Crystal  Symmetry  Method  Remark  Result
magnesium hafnium selenide (MgHfSe3)  R-3  MS-PBEl  -  conventional cell volume (hexagonal axes) 727.4 Å³; number of formula units Z 6
intermetallic TiZnGa2  C2/m  HSE  -  conventional cell volume (8 atoms) 120.1 Å³
silver selenide (Ag4Se3)  I4_1/amd  r²SCAN+D3(BJ)  -  unit-cell volume (Z = 4) 758.4 Å³
gallium niobium oxide (GaNbO4)  C2/m  r²SCAN  -  unit-cell volume (24 atoms) 299.5 Å³
fluorite-type SnO2  Fm-3m  GGA-PBE  -  cell volume V (12 atoms) 135.9 Å³
Hg3Se2Te  P3m1  r²SCAN  -  cell volume V (Z = 1) 189.0 Å³
barium iridium arsenide (BaIrAs2)  R-3m  N12  doubtful: it relaxed to a cell whose proportions differ from the given one's by over 8%  unit-cell volume (hexagonal axes) 260.9 Å³; number of atoms in the cell 12
Ta3Nb2C5  C2/m  PET-OMat-S (machine-learned potential)  -  unit cell volume 226.3 Å³; number of atoms in the cell 20; volume per atom 11.31 Å³
TiMoN2  P-6m2  GGA-PBEsol  -  cell volume V 38.63 Å³; number of formula units Z 1
Al2PAs  P-4m2  r²SCAN  -  volume of the conventional unit cell 86.53 Å³; number of formula units Z 1; volume per atom 21.63 Å³
intermetallic NiAl  Pmmn  HSE12s  -  unit cell volume (Z = 2) 48.79 Å³; volume per atom 12.20 Å³
lithium sodium copper oxide (LiNa2CuO2)  I4/mmm  GGA-PBEsol  -  cell volume 167.0 Å³; number of formula units Z 2
AgPuO5P  C2/c  r²SCAN+U  -  unit cell volume 481.9 Å³; number of formula units Z 4; volume per atom 15.06 Å³
Si2Se3  P-31m  r²SCAN+rVV10  -  unit cell volume (Z = 2) 224.4 Å³
In2C3N6  R32  r²SCAN+SOC  -  unit-cell volume (hexagonal axes) 474.7 Å³; number of formula units Z 3
CaMg14W  P-6m2  GGA-PBEsol  -  unit cell volume (16 atoms) 355.5 Å³; volume per atom 22.22 Å³